tetragonal GaAl4Sb5 (space group I-4m2)
functional: PET-MAD-S 1.6 (machine-learned potential)
unit-cell volume (20 atoms): 588.6 Å³
volume per atom: 29.43 Å³

orthorhombic CaLa2CSn (space group Cmmm)
functional: DFT-PBEsol
volume of the conventional unit cell (10 atoms): 263.0 Å³

Pt2CuZn (space group Cmmm)
functional: DFT-PBEsol
cell volume (8 atoms): 108.8 Å³

tetragonal Er2RuIn (space group P4/mmm)
functional: DFT (r2SCAN)
cell volume V: 89.12 Å³
number of atoms in the cell: 4

Sr3Pt2O7 (space group C2/m)
functional: MACE-MPA-0 (machine-learned potential)
unit cell volume: 337.0 Å³
number of atoms in the cell: 24

tetragonal Cd4HgTe5 (space group I-4)
functional: DFT (r2SCAN)
cell volume: 705.9 Å³
number of atoms in the cell: 20

tetragonal MgPdAu6 (space group I4/mmm)
functional: TPSS
unit cell volume (Z = 2): 272.5 Å³

hcp aluminum (space group P6_3/mmc)
functional: DFT-PBE
unit cell volume: 33.29 Å³
number of atoms in the cell: 2

tetragonal La2CoN2 (space group I4/mmm)
functional: DFT (r2SCAN)
conventional cell volume: 172.3 Å³
number of formula units Z: 2
volume per atom: 17.23 Å³

tetragonal CuMg2AlTe4 (space group I-42m)
functional: r2SCAN+rVV10
unit-cell volume: 481.6 Å³
number of atoms in the cell: 16
volume per atom: 30.10 Å³

trigonal CdHgZnS3 (space group P3m1)
functional: SevenNet-0 (machine-learned potential)
conventional cell volume: 146.5 Å³
number of atoms in the cell: 6

cubic CoNi3Si8 (space group Pm-3m)
functional: PET-OMat-S (machine-learned potential)
cell volume V (12 atoms): 157.2 Å³

CsHI2Cl2 (space group C2/m)
functional: vdW-DF-cx
unit cell volume (Z = 2): 401.5 Å³

monoclinic indium antimonate (space group P2_1/c)
functional: r2SCAN+rVV10
volume of the conventional unit cell: 145.4 Å³
number of formula units Z: 2

orthorhombic Y11Al20VO48 (space group F222)
functional: DFT (r2SCAN)
cell volume: 3430 Å³
number of atoms in the cell: 320

rock-salt aluminum phosphide (space group Fm-3m)
functional: DFT-PBEsol
conventional cell volume (Z = 4): 127.9 Å³

Y3PdAg2 (space group P4/mmm)
functional: DFT-PBEsol
cell volume: 133.4 Å³
number of atoms in the cell: 6

CdI2-type TiCl2 (space group P-3m1)
functional: DFT (LDA)
unit cell volume (3 atoms): 54.18 Å³

triclinic (C4H10O2N)Cl·H2O (space group P1)
functional: r2SCAN+rVV10
unit-cell volume (21 atoms): 181.7 Å³

orthorhombic Fe3CoPt3Ni5 (space group Pmm2)
functional: DFT-PBE
cell volume: 149.7 Å³
number of formula units Z: 1

tetragonal potassium nickel trifluoride (space group P4/mmm)
functional: DFT-PBEsol
conventional cell volume: 63.58 Å³
number of atoms in the cell: 5

LaLuO3 (space group R-3)
functional: hybrid DFT (HSE06)
unit cell volume (hexagonal axes): 467.8 Å³
number of atoms in the cell: 30
volume per atom: 15.59 Å³

orthorhombic La2NiN3 (space group Immm)
functional: DFT (r2SCAN)
unit cell volume (12 atoms): 176.6 Å³

Bi2Ru2O7 (space group Fd-3m)
functional: DFT (r2SCAN)
conventional cell volume: 1104 Å³
number of atoms in the cell: 88

monoclinic aluminum selenide (space group P2/m)
functional: r2SCAN+rVV10
cell volume V (20 atoms): 570.4 Å³

tetragonal WRu3AlGa (space group I4/mmm)
functional: DFT (r2SCAN)
unit-cell volume: 332.8 Å³
number of atoms in the cell: 24
volume per atom: 13.87 Å³

Hf3Zr3ReBi2 (space group Ama2)
functional: DFT (r2SCAN)
volume of the unit cell: 814.0 Å³
number of formula units Z: 4

trigonal Zn2PbAs2 (space group P-3m1)
functional: DFT (r2SCAN)
unit cell volume: 110.7 Å³
number of formula units Z: 1

LuY5S6 (space group C2/m)
functional: DFT (r2SCAN)
volume of the unit cell (24 atoms): 499.0 Å³

rhombohedral molybdenum tribromide (space group R-3c)
functional: mBEEF
remark: not the ground state
conventional cell volume (hexagonal axes): 673.7 Å³
number of atoms in the cell: 24
volume per atom: 28.07 Å³

MoSiC2 (space group P-4m2)
functional: SevenNet-0 (machine-learned potential)
unit cell volume: 46.43 Å³
number of formula units Z: 1

hexagonal Ti3Rh3Ga2Si (space group P-62m)
functional: DFT (r2SCAN)
unit cell volume: 132.6 Å³
number of atoms in the cell: 9